Computed values

PmRu2P2 (I4/mmm, No. 139) was studied in r2SCAN meta-GGA, where its volume of the unit cell (10 atoms) equals 161.7 Å³.
RbRhS2 (R-3m, No. 166) was studied in DFT (PBEsol), where its conventional cell volume (hexagonal axes) equals 244.7 Å³ and its number of formula units Z equals 3.
Within rev-vdW-DF2, SnCuO2 (P4/nmm, No. 129) is found to have a cell volume V of 117.3 Å³ and a number of formula units Z of 2.
La3AgN3 (P4/mmm, No. 123) was studied in vdW-DF, where its volume of the conventional unit cell (Z = 1) equals 137.7 Å³.
CsCl-type YTl was studied in DFT-LDA, where its volume of the conventional unit cell (2 atoms) equals 50.42 Å³.
Within r²SCAN+rVV10, Na2TlPuCl8 (P2/m, No. 10) is found to have a cell volume V (12 atoms) of 323.3 Å³.
Within r2SCAN meta-GGA, Hf2TiPd2Cu2As4 (Pm) is found to have a volume of the unit cell (11 atoms) of 186.7 Å³.
TiW2Pt2Al3 (P4mm, No. 99) was studied in r²SCAN+SOC, where its unit cell volume (8 atoms) equals 121.0 Å³ and its volume per atom equals 15.12 Å³.
CsLa2CuSe6 (C2/m) was studied in r2SCAN meta-GGA, where its volume of the unit cell equals 1218 Å³ and its number of formula units Z equals 4.
Within r2SCAN meta-GGA, RuNi2Cu3 (Pm, No. 6) is found to have a cell volume of 69.09 Å³, a number of formula units Z of 1 and a volume per atom of 11.52 Å³.
Within PET-OMAD-S (machine-learned potential), rock-salt scandium phosphide is found to have a unit cell volume of 144.4 Å³ and a number of atoms in the cell of 8.
Within r2SCAN meta-GGA, Co4CuGa11 (P2/m, No. 10) is found to have a conventional cell volume of 241.9 Å³, a number of atoms in the cell of 16 and a volume per atom of 15.12 Å³.
BaYAg2O5 (P4/mmm) was studied in DFT (PBE), where its volume of the conventional unit cell (9 atoms) equals 133.6 Å³.
rock-salt gadolinium arsenide was studied in BEEF-vdW, where its unit cell volume (Z = 4) equals 209.4 Å³.
Within DFT-LDA, SnGe (Imm2, No. 44) is found to have a unit cell volume of 338.5 Å³ and a number of formula units Z of 6.
CdAg (Pm-3m, No. 221) was studied in DFT (PBEsol), where its cell volume (2 atoms) equals 36.26 Å³.
Cd2Hg2ZnSe3S2 (Cm, No. 8) was studied in r2SCAN meta-GGA, where its unit cell volume equals 527.4 Å³ and its number of formula units Z equals 2.
Sr2CdH6 (I4/mmm, No. 139) was studied in SevenNet-l3i5 (machine-learned potential) (remark: doubtful: it relaxed to a cell whose proportions differ from the given one's by over 8%), where its volume of the unit cell (18 atoms) equals 237.8 Å³.
Lu9ZnGa2 (Cmmm, No. 65) was studied in SevenNet-0 (machine-learned potential) (remark: doubtful: it relaxed to a cell whose proportions differ from the given one's by over 8%), where its volume of the unit cell (24 atoms) equals 615.9 Å³ and its volume per atom equals 25.66 Å³.
BaGaAlTe4 (P4/nbm) was studied in r2SCAN meta-GGA, where its cell volume equals 501.9 Å³, its number of formula units Z equals 2 and its volume per atom equals 35.85 Å³.
CaAgBi (F-43m) was studied in r²SCAN+D3(BJ), where its unit cell volume equals 325.6 Å³, its number of atoms in the cell equals 12 and its volume per atom equals 27.13 Å³.
Within SevenNet-l3i5 (machine-learned potential), rhombohedral tricalcium silicate (R3m, No. 160) is found to have a unit cell volume (hexagonal axes, 81 atoms) of 1136 Å³ and a volume per atom of 14.03 Å³.
Within WC, ScSH (P-6m2, No. 187) is found to have a unit cell volume (3 atoms) of 36.31 Å³.
Within DFT (PBE), Mg3Hg2ZnS6 (P3m1, No. 156) is found to have a volume of the conventional unit cell (Z = 1) of 286.0 Å³ and a volume per atom of 23.84 Å³.